formula	symmetry	functional	result
monoclinic intermetallic Au3InGa2	P2_1/m	DFT (r2SCAN)	unit cell volume 237.4 Å³; number of atoms in the cell 12; volume per atom 19.78 Å³
GeSi5	P-3m1	PET-OMAD-S (machine-learned potential)	cell volume (12 atoms) 244.9 Å³; volume per atom 20.40 Å³
orthorhombic tantalum vanadium boride Ta2VB4	Immm	SOGGA	unit cell volume 135.4 Å³; number of formula units Z 2
Rb2CeU2S6	C2/m	r²SCAN+rVV10	cell volume V 684.2 Å³; number of atoms in the cell 22; volume per atom 31.10 Å³
tetragonal zirconium niobium hydride ZrNb2H4	I4_1/a	DFT (PBE)	cell volume V (Z = 4) 275.4 Å³
tetragonal thallium sodium chloride TlNaCl2	P4/mmm	PET-OMat-S (machine-learned potential)	conventional cell volume 102.6 Å³; number of formula units Z 1
monoclinic silver gallium telluride Ag3Ga2Te5	C2	DFT (r2SCAN)	cell volume (20 atoms) 614.8 Å³; volume per atom 30.74 Å³
tetragonal lithium rhodium fluoride Li2RhF6	P4_2/mnm	DFT (PBE)	cell volume V 204.5 Å³; number of atoms in the cell 18
monoclinic Mg2ZnSi2GeP6	Cm	SevenNet-l3i5 (machine-learned potential)	unit cell volume (24 atoms) 516.9 Å³
orthorhombic PbCd4S3Se2	Imm2	hybrid DFT (HSE06)	cell volume V (Z = 2) 574.5 Å³
ZrNbC2	R-3m	DFT (r2SCAN)	unit-cell volume (hexagonal axes) 145.0 Å³; number of formula units Z 3
LaRhBiO6	P312	DFT (PBEsol)	conventional cell volume (9 atoms) 128.9 Å³; volume per atom 14.32 Å³
tetragonal intermetallic TaRe3	P4/nmm	optB86b-vdW	volume of the unit cell 124.6 Å³; number of formula units Z 2
Ca3SiO	Pm-3m	BEEF-vdW	unit cell volume (5 atoms) 106.1 Å³
tetragonal strontium bismuth oxide Sr4Bi2O	I4mm	DFT (r2SCAN)	unit cell volume (14 atoms) 445.1 Å³; volume per atom 31.79 Å³
orthorhombic Sr3AsP	Pmmn	SCAN+rVV10	volume of the unit cell (10 atoms) 319.3 Å³
Mo5SiP2	Immm	DFT (r2SCAN)	conventional cell volume 234.7 Å³; number of atoms in the cell 16; volume per atom 14.67 Å³
tetragonal sodium indium selenide NaInSe2	I4/mcm	DFT (PBEsol)	conventional cell volume (Z = 4) 394.5 Å³
cubic zinc tin fluoride ZnSnF6	Fm-3m	PBEsol+D3(BJ)-ATM	volume of the conventional unit cell (Z = 4) 502.4 Å³; volume per atom 15.70 Å³
cubic barium lead hafnium oxide Ba2PbHfO6	Fm-3m	DFT (r2SCAN)	conventional cell volume (Z = 4) 604.4 Å³
hexagonal Fe4SnC2Se	P-6m2	DFT (r2SCAN)	unit cell volume (8 atoms) 96.36 Å³; volume per atom 12.04 Å³
trigonal Al2PAs	P3m1	GFN1-xTB (tight binding)	unit cell volume 85.79 Å³; number of formula units Z 1
Sr3Ca3SiS8	R-3m	DFT (r2SCAN)	unit cell volume (hexagonal axes) 1151 Å³; number of atoms in the cell 45
Co5Al4Sn	P4/mmm	DFT (r2SCAN)	volume of the conventional unit cell 119.8 Å³; number of atoms in the cell 10; volume per atom 11.98 Å³
orthorhombic nickel cobalt silicide NiCo3Si8	Cmmm	DFT (PBEsol)	unit-cell volume (Z = 2) 301.6 Å³
orthorhombic La2Ti2HfZrPt4	C222	hybrid DFT (HSE06)	volume of the unit cell 439.4 Å³; number of formula units Z 2; volume per atom 21.97 Å³
triclinic Cu5C2S	P-1	DFT (r2SCAN)	volume of the unit cell (Z = 4) 413.8 Å³
CdMnSe2	I41/amd	DFT (PBE)	unit cell volume (32 atoms) 695.4 Å³
Sr2SnRuO6	I4/m	DFT (PBEsol)	unit cell volume 253.4 Å³; number of atoms in the cell 20
tetragonal LuWO4Br	P4/nmm	DFT (r2SCAN)	cell volume V (14 atoms) 291.5 Å³
orthorhombic cesium indium fluoride CsInF4	Pbcm	DFT (r2SCAN)	unit cell volume (24 atoms) 448.3 Å³
rhombohedral scandium iridium sulfide ScIrS3	R-3	r²SCAN+rVV10	volume of the unit cell (hexagonal axes) 1166 Å³; number of formula units Z 12